- SrZn2(AsO4)2 in P21/c: DFT (r2SCAN) energy above hull 0.0 meV/atom, cohesive energy 4.44 eV/atom, density 4.24 g/cm³
- CmBO3 in Pnma: DFT (r2SCAN) energy above hull 7 meV/atom, cohesive energy 6.88 eV/atom, density 8.74 g/cm³, net moment 0.00 μB per formula unit, formation energy with spin-orbit coupling -3.160 eV/atom
- C9H3DyO6 in P4_322, No. 95: r²SCAN+rVV10 (remark: 4f levels left out) energy above hull 190 meV/atom, density 1.69 g/cm³
- C9H7BrCl3N3 in P2_1, No. 4: r²SCAN+rVV10 energy above hull 326 meV/atom, cohesive energy 4.61 eV/atom, density 1.98 g/cm³
- RhGdCl6 in C2, No. 5: r²SCAN+rVV10 energy above hull 60 meV/atom, cohesive energy 4.00 eV/atom, density 3.86 g/cm³
- C8H11Cl3CuN4O3 in P-1, No. 2: r²SCAN+rVV10 energy above hull 175 meV/atom, cohesive energy 4.54 eV/atom, density 1.97 g/cm³
- Ba2MgUTe5 in Cmc21: r²SCAN+rVV10 energy above hull 12 meV/atom, cohesive energy 4.26 eV/atom, density 6.00 g/cm³, formation energy with spin-orbit coupling -1.504 eV/atom
- RhSF in P3m1: r²SCAN+rVV10 energy above hull 0.0 meV/atom, cohesive energy 4.48 eV/atom, density 5.71 g/cm³
- C17H8F3N5 in P-1, No. 2: r²SCAN+rVV10 energy above hull 384 meV/atom, cohesive energy 5.41 eV/atom, density 1.60 g/cm³
- La2MgSnO6 in P21/c: DFT (r2SCAN) energy above hull 0.0 meV/atom, cohesive energy 6.06 eV/atom, density 6.61 g/cm³, formation energy with spin-orbit coupling -3.074 eV/atom
- Sn3CdCu2S8 in R-3m, No. 166: DFT (r2SCAN) energy above hull 0.0 meV/atom, cohesive energy 3.54 eV/atom, density 4.61 g/cm³, formation energy with spin-orbit coupling -0.517 eV/atom
- BiErK2Te4 in P2/m, No. 10: r²SCAN+rVV10 (remark: 4f levels left out) energy above hull 4 meV/atom, density 5.66 g/cm³, formation energy with spin-orbit coupling -1.143 eV/atom
- C12H13ClO4 in P-1, No. 2: r²SCAN+rVV10 energy above hull 295 meV/atom, cohesive energy 4.75 eV/atom, density 1.51 g/cm³
- MnRa3O5 in I4/mcm, No. 140: r²SCAN+U energy above hull 34 meV/atom, density 7.98 g/cm³, formation energy with spin-orbit coupling -2.512 eV/atom
- C22H22N4 in P-1, No. 2: r²SCAN+rVV10 energy above hull 187 meV/atom, cohesive energy 5.01 eV/atom, density 1.36 g/cm³
- Ti2ZrPb3O9 in Cm, No. 8: DFT (r2SCAN) energy above hull 20 meV/atom, cohesive energy 5.86 eV/atom, density 7.83 g/cm³, formation energy with spin-orbit coupling -2.526 eV/atom
- CuPbRbCl4 in P2_1/m, No. 11: r²SCAN+rVV10 energy above hull 29 meV/atom, cohesive energy 3.36 eV/atom, density 4.54 g/cm³, formation energy with spin-orbit coupling -1.417 eV/atom
- VAgTeO5 in P2_1/c, No. 14: DFT (r2SCAN) energy above hull 0.0 meV/atom, cohesive energy 4.56 eV/atom, density 5.47 g/cm³, formation energy with spin-orbit coupling -1.549 eV/atom